DFT results

Calculations on CaPb2Br6 in R-3m with r2SCAN+rVV10 shifted to the HSE06 gap yield an E_onset (direct absorption, α = 1/μm) of 3.86 eV, a computed absorption threshold measured from the band-gap energy of 0.34 eV, an E_onset (direct absorption, α = 10/μm) of 4.32 eV, a direct-transition absorption coefficient α(589 nm) of 0.00 per μm and a photovoltaic efficiency limit of a 0.5 μm film from direct optical transitions of 0.6 %.

Calculations on ZnP in Pbca with HSE06 + SOC yield an intrinsic Seebeck coefficient at 900 K of -156 μV K⁻¹.

With r2SCAN meta-GGA, we obtain for a dilute Ca solute in Heusler Co2MnSi in Fm-3m (remark: it replaces Mn) a solution energy referenced to the solute chemical potential at saturation of 2.60 eV, a solute relaxation volume of 8.4 Å³ per solute atom and an impurity moment μ_imp of -0.1 μB.

Calculations on K₂CaCoF₆ in P2/m with r2SCAN+U yield a mh* (∥ a) of 33 mₑ.

Calculations on Y4AuAsSe2 in P2/m (+1.6% uniaxial strain along [010]) with DFT (PBEsol) yield a near-Fermi-level density of states (DOS, window half-width ≈ 0.2 eV) of 0.525 states/eV per atom, a strain energy per atom of 1.459 meV per atom and a uniaxial normal stress (compression negative) of 1.302 GPa.

With HSE06 hybrid DFT, we obtain for Cs₃IF₂ in Immm a computed energy band gap of 5.27 eV.

With r2SCAN+rVV10, we obtain for K2Na2Sn3S8 in C2/c an average Bader volume of K of 20.8 Å³, an average Bader volume of Na of 10.0 Å³, an average Bader volume of Sn of 17.0 Å³ and an average Bader volume of S of 33.5 Å³.

Calculations on 1L-PbI₂/1L-PtSTe with r2SCAN+rVV10 yield an interlayer adhesion energy of 10.7 meV Å⁻², an interlayer distance d of 3.84 angstrom and a potential step due to the interface dipole of -0.0354 eV.